| Compound | Symmetry | Method | Result |
|---|---|---|---|
| AuCo<sub>8</sub>Zr<sub>3</sub> | P3m1 | DFT (r2SCAN) | absolute local spin moment on Zr including SOC 0.37 μ_B; total spin magnetization with SOC 10.23 μB per formula unit |
| Mn<sub>2</sub>Cm<sub>3</sub>Sb<sub>3</sub>O<sub>14</sub> | R-3m | r²SCAN+U | abs(m<sub>s</sub>) on Cm (SOC) 6.23 μ_B; total spin magnetization with SOC 6.83 μB per formula unit |
| Ir<sub>2</sub>EuSi<sub>2</sub> | I4/mmm | DFT (r2SCAN) | absolute local spin moment on Eu including SOC 6.63 μ_B |
| Hf<sub>2</sub>AlFeCa<sub>3</sub>SiO<sub>12</sub> | I-42d | r²SCAN+U | absolute local spin moment on Fe including SOC 3.78 μ_B |
| Na2HgZnF8 | P-1 | DFT (r2SCAN) | absolute local spin moment on Hg including SOC 0.32 μ_B; absolute local spin moment on Zn including SOC 0.30 μ_B; absolute local spin moment on F including SOC 0.16 μ_B |
| USn2Se4 | Pbam | r²SCAN+rVV10 | absolute local spin moment on U including SOC 1.88 μ_B; total spin magnetization with SOC 1.91 μB per formula unit |
| NpTlNaF<sub>6</sub> | P-31c | DFT (r2SCAN) | absolute local spin moment on Np including SOC 2.45 μ_B |
| Eu2GdSbO6 | I4/m | DFT (r2SCAN) | absolute local spin moment on Eu including SOC 6.77 μ_B; absolute local spin moment on Gd including SOC 6.81 μ_B; total spin magnetization with SOC 20.93 μB per formula unit |
| Ce<sub>2</sub>LaO<sub>4</sub>I | P4/mmm | r²SCAN+U | absolute local spin moment on Ce including SOC 0.91 μ_B; total spin magnetization with SOC 1.98 μB per formula unit |
| RbTl3U2S6 | C2/m | r²SCAN+rVV10 | absolute local spin moment on U including SOC 1.71 μ_B |
| Ir<sub>5</sub>FeW<sub>4</sub> | P4/mmm | DFT (r2SCAN) | absolute local spin moment on Fe including SOC 3.23 μ_B |
| CoMn<sub>4</sub>Hf<sub>5</sub> | P4/mmm | DFT (r2SCAN) | absolute local spin moment on Co including SOC 1.16 μ_B; total spin magnetization with SOC 5.53 μB per formula unit |
| Os<sub>3</sub>K<sub>2</sub>O<sub>5</sub>Cl<sub>7</sub> | C2/c | DFT (r2SCAN) | absolute local spin moment on O including SOC 0.12 μ_B |
| BaNiUSe3 | Cmcm | r²SCAN+rVV10 | absolute local spin moment on Ni including SOC 0.36 μ_B; absolute local spin moment on U including SOC 2.03 μ_B; total spin magnetization with SOC 1.91 μB per formula unit |
| MnZn<sub>4</sub>Te<sub>5</sub> | I-4 | r²SCAN+rVV10 | absolute local spin moment on Mn including SOC 4.35 μ_B |
| MoAm<sub>2</sub>Ra<sub>3</sub>O<sub>9</sub> | P-3m1 | DFT (r2SCAN) | absolute local spin moment on Am including SOC 4.88 μ_B; absolute local spin moment on Mo including SOC 0.38 μ_B; total spin magnetization with SOC 11.66 μB per formula unit |